Calculated properties

LaPt2B [P6222] | r²SCAN | compressive thermal stress along a per unit temperature rise in a fixed cell at 300 K: 4.0 MPa/K | ∂P_b/∂T at constant strain at 300 K: 4.0 MPa/K | thermal pressure coefficient along the c axis at 300 K: 3.4 MPa/K
SrPd2Sn4 [Cmcm], (311) surface | r2SCAN+rVV10 | surface formation energy: 0.9 J/m2
ordered Ge0.125Si0.875 [P-43m], electron carriers | r2SCAN + spin-orbit coupling (remark: The undoped crystal's own electrons and holes change the coefficient by 10 μV/K or more up to 10¹⁸ per cm³ at 600 K and up to 10¹⁹ at 900 K, and the second set's often at heavier doping and lower temperature too. Those values, of which some even have their sign reversed, hang on the gap, and on giving electrons and holes the same relaxation time. r2SCAN usually makes a gap too narrow. HSE06 gives these bands a gap of 0.94 eV) | S (300 K, doping 1e+18 cm⁻³): -362 μV K⁻¹ | S (300 K, doping 1e+19 cm⁻³): -186 μV K⁻¹ | S (300 K, doping 1e+20 cm⁻³): -101 μV K⁻¹ | S (300 K, doping 1e+21 cm⁻³): -44 μV K⁻¹
Hf4RhCu3 [Pmmm] | r²SCAN | average Hf Bader charge: 1.38 e | average Rh Bader charge: -1.87 e | average Cu Bader charge: -1.22 e
MgPdZnGa2 [P21/m] | r²SCAN | interband part of Im ε(ω) at a photon energy of 3 eV: 17 | interband part of Im ε(ω) at a photon energy of 5 eV: 5.2
Ca3C3Se [P3m1] | r²SCAN | carbon 2p occupation number per atom: 3.6 | selenium 4p occupation number per atom: 5.4 | centroid of the occupied Se 4p PDOS (E_VBM = 0): -2.82 eV
β-Ga2O3, C_O–C_O complex | r²SCAN (remark: the host may rearrange around C_O(+2)) | pairing energy (positive if bound) for (C_O-C_O)²⁺ formed from C_O⁰ + C_O²⁺: 3.61 eV
YCuIn2 [I4/mmm] | r²SCAN | incompressibility: 72 GPa
ScHfN [P-6m2] | r2SCAN+D3(BJ)-ATM | density of electronic states g(E) within roughly 0.2 eV on either side of the Fermi level: 0.339 states/eV per atom
UIr3B2 [P6/mmm], +1.5% uniaxial strain along [0001] | HSE06 | theoretical E_gap: 0.0 eV; vs observed: unstrained UIr3B2 (phase not stated): band gap = 0 eV (a metal, no gap)
BaSrF [P4/nmm] | r²SCAN | reflectance difference between polarizations at 633 nm: 24 points | ⟨ε_2^inter⟩ (λ = 800–2500 nm): 15.4 | mean absorption cross section per unit volume of a small sphere in water at wavelengths from 700 to 1350 nm: 15.0 μm² per μm³ | mean absorption cross section per unit volume of a small sphere in water at wavelengths from 400 to 700 nm: 55.3 μm² per μm³
InAlTe2 [R3m] | PET-OMAD-S (machine-learned potential) | atomic volume: 27 Å³ per atom
ZrSn2S3Se3 [P3m1], +0.5% biaxial strain in the (0001) plane | PET-OMat-S+D3(BJ) (machine-learned potential) | lowest optical-branch frequency at the BZ center (negative for an imaginary mode): 20.03 cm⁻¹
ZrSnSi2O8 [I-4], -1.5% biaxial strain in the (001) plane | PBEsol | average electron effective mass: 0.47 m0
TaTi2SiC4 [P3m1], -1.6% uniaxial strain along [0001] | HSE06 | lowest optical-branch frequency at the BZ center (negative for an imaginary mode): 86.08 cm⁻¹
BTeF [P3m1] | SOGGA | theoretical minimum direct energy gap: 2.547 eV